DFT results

Task: estimate the DFT-HSE06 result for Mn5PtC2 in Immm (remark: another spin order may be lower).
Answer: net moment per formula unit 19.00 μB

Task: estimate the DFT-HSE06 result for Rb3Cu3Sb2 in R-3m.
Answer: total magnetic moment 0.00 μB per formula unit

Task: estimate the DFT-r2SCAN result for RbRh5S8 in C2/m.
Answer: total spin moment 0.00 μB per formula unit

Q: What does mBEEF give for VTe2 in P-6m2, no. 187 (remark: other calculations of this phase find no net moment)?
A: The magnetic moment is 1.00 μB per formula unit.

Q: What does DFT (LDA) give for TaVPt6 in Cmmm?
A: The total spin moment per formula unit is 0.21 μB.

Q: What does DFT-r2SCAN give for AgMnTeI in Cc, no. 9?
A: The net magnetisation is 0.00 μB per formula unit.

Q: What does r2SCAN+U give for ZnMnO2 in Pna21?
A: The magnetic moment is 0.00 μB/formula unit.

Q: What does DFT-r2SCAN give for PdAu3Sb2 in R-3m, no. 166?
A: The magnetic moment per formula unit is 0.00 μB.

Q: What does r2SCAN+rVV10 give for TiSn4O10 in P-421m?
A: The total magnetic moment per formula unit is 0.00 μB.

Q: What does r2SCAN+rVV10 give for ScHf3Te2 in C2/m, no. 12?
A: The magnetic moment is 0.00 μB/formula unit.

Task: estimate the DFT-r2SCAN result for Na4MgCr3O12 in Cc, no. 9.
Answer: total magnetic moment 0.00 μB/formula unit

Task: estimate the DFT (LDA) result for Co3Ni2Si5 in P4/mmm, no. 123 (remark: another spin order may be lower).
Answer: net moment per formula unit 0.85 μB

Task: estimate the DFT-r2SCAN result for K3PdPu2O9 in P-3m1, no. 164.
Answer: magnetic moment 5.00 μB per formula unit

Q: What does DFT-r2SCAN give for Sr7CoTi6Ir2O24 in Cm, no. 8 (remark: the magnetic order is undecided)?
A: The magnetic moment is 1.00 μB/formula unit.

Task: estimate the DFT-PBEsol result for La2TaSbO8 in C2, no. 5.
Answer: net magnetic moment per f.u. 0.00 Bohr magnetons

Task: estimate the DFT-r2SCAN result for MgNiSnO4 in Imma, no. 74.
Answer: magnetic moment per formula unit 0.00 μB